Simulation summary

RbAlSe2 (Fddd) by r²SCAN+rVV10 => hole effective mass along [100] 0.95 m_0, hole effective mass along the b axis 0.98 m_0, c-axis hole effective mass 8.8 m_0
Pr3SiN3Se2 (R-3) by DFT-r2SCAN => hole effective mass in the ab plane 8.0 m_0, c-axis hole effective mass 15 m_0
C2H5N11O2 (P-1) by r²SCAN+rVV10 => hole effective mass at 3° from [011] 22 m_0, hole effective mass at 16° from [11−1] 44 m_0
NaAgS2O3·H2O (Pc) by DFT-r2SCAN => hole effective mass along [101] 0.88 m_0, hole effective mass along [10−1] 2.2 m_0
CaAlIO6 (P-31c) by DFT-r2SCAN => hole effective mass in the ab plane 9.8 m_0, c-axis hole effective mass 7.4 m_0
C10H16N10S2Zn (C2/c) by r²SCAN+rVV10 => m_h at 5° to [001] 13 m_0, hole effective mass along the b axis 20 m_0
C7H6CdN4S2 (P21/c) by r²SCAN+rVV10 => hole effective mass at 23° from [101] 8.6 m_0, hole effective mass perpendicular to that direction 13 m_0
BaMg(SO4)2 (R-3) by DFT-r2SCAN => hole effective mass in the ab plane 3.9 m_0, c-axis hole effective mass 10 m_0
CdBeTe2 (Pmn2_1) by r²SCAN+rVV10 => hole effective mass along [100] 0.20 m_0, c-axis hole effective mass 0.94 m_0, hole effective mass along the b axis 44 m_0
KNa4CuO2Se (P4/mmm) by DFT-r2SCAN => hole effective mass in the ab plane 12 m_0, c-axis hole effective mass 4.2 m_0
Na3OsH7 (P4_2/mnm) by DFT-r2SCAN => hole effective mass in the ab plane 13 m_0, c-axis hole effective mass 31 m_0
NaIn2MoF8 (C2/m) by r²SCAN+U => hole effective mass along the b axis 2.5 m_0, c-axis hole effective mass 4.4 m_0, effective mass of holes normal to the (100) plane 7.5 m_0
LiSm2FeO6 (R-3) by r²SCAN+U => hole effective mass in the ab plane 3.3 m_0, c-axis hole effective mass 0.78 m_0
CaNi2(PO4)2 (C2/c) by r²SCAN+U => hole effective mass along the b axis 4.9 m_0, m_h at 5° to [100] 9.4 m_0, hole effective mass m_h* at 5° from the (001) normal 47 m_0
Rb2Te2O7 (Pbam) by DFT-r2SCAN => c-axis hole effective mass 1.2 m_0, hole effective mass along [100] 3.8 m_0
Li2CrP2O7 (P21) by r²SCAN+U => m_h at 8° to the (100) plane normal 6.0 m_0, hole effective mass along the b axis 9.1 m_0, m_h at 8° to [001] 49 m_0
Li4Pb3O8 (R-3m) by DFT-r2SCAN => hole effective mass in the ab plane 2.0 m_0, c-axis hole effective mass 5.7 m_0
Ba2ScInTe5 (Cmc2_1) by r²SCAN+rVV10 => hole effective mass along the b axis 0.62 m_0, c-axis hole effective mass 1.5 m_0, hole effective mass along [100] 1.6 m_0
PbRhH2F8 (C2/m) by r²SCAN+rVV10 => c-axis hole effective mass 0.87 m_0, hole effective mass along the b axis 13 m_0, effective mass of holes normal to the (100) plane 20 m_0
Sr4IrO6 (R-3c) by DFT-r2SCAN => hole effective mass in the ab plane 2.0 m_0, c-axis hole effective mass 3.8 m_0
Fe2(C2O4)(HPO4)2·4H2O (P2_1/c) by r²SCAN+U+rVV10 => hole effective mass at 12° from [101] 19 m_0, hole effective mass along the b axis 25 m_0
scheelite-type AgTcO4 (I41/a) by DFT-r2SCAN => hole effective mass in the ab plane 2.0 m_0, c-axis hole effective mass 34 m_0
RhGeS (P2_1) by DFT-r2SCAN => m_h at 10° to the (100) plane normal 0.34 m_0, hole effective mass along the b axis 0.78 m_0, m_h at 10° to [001] 1.1 m_0
Na2MnSe2 (Ibam) by r²SCAN+rVV10 => c-axis hole effective mass 2.1 m_0, hole effective mass along the b axis 4.0 m_0, hole effective mass along [100] 10 m_0